Calculated properties

[HSE] Li4Ba2SrCaP4 (C2/m), +1.5% uniaxial strain along [100]: d_max from Li to its first coordination shell = 2.599 Å, mean ε_trans = -0.297 %
[DD-RSH-CAM] SrB2O4 (strontium metaborate) (Pbcn), interstitial H atom (H(i)): trap level Et − Ev (−1/+1) = 5.99 eV, trap depth Ec − Et (−1/+1) = 3.38 eV
[r2SCAN+U] PbV2(P2O7)2 (P-1): Weiss constant θ = 7.9 K
[r2SCAN+rVV10] Cs2NaAcCl6 (P21/c): EFG Vzz (Cs) = 3.02 ×10²¹ V/m², Cs quadrupolar asymmetry parameter ηQ = 0.67, magnitude of e²qQ/h at the Cs site = 0.250 MHz, highest nuclear quadrupole resonance frequency of cesium = 0.051 MHz, EFG Vzz (Na) = 0.052 ×10²¹ V/m², Na quadrupolar asymmetry parameter ηQ = 0.69
[r2SCAN+D3(BJ)] ScInSe3 (R3m), on the lattice of YInSe3: VRH shear modulus G = 15.49 GPa, isotropic Young's modulus in the Voigt–Reuss–Hill (VRH) scheme = 37.13 GPa, elastic stiffness coefficient c11 = 69.89 GPa, elastic stiffness coefficient c12 = 18.40 GPa, elastic stiffness coefficient c13 = 5.12 GPa
[r²SCAN] Li4Cd2Sn (R-3m): E_f = -0.35 eV atom⁻¹
[r2SCAN+rVV10] CsSbSe2 (P21/c): Pugh's ductility index (B/G) = 2.12, longitudinal elastic wave velocity (vl) = 2.52 km s⁻¹, sound velocity vT (shear mode) = 1.36 km s⁻¹, average speed of sound = 1.51 km s⁻¹, Debye characteristic temperature = 137 K, theoretical minimum κL = 0.27 W/mK
[GGA-PBEsol] Cu2Te2S (C2/m), -1.5% biaxial strain in the (001) plane: near-Fermi-level density of states (DOS, window half-width ≈ 0.2 eV) = 0.496 states/eV per atom, E_strain = 1.294 meV/atom, mean in-plane stress (negative in compression) = -0.633 GPa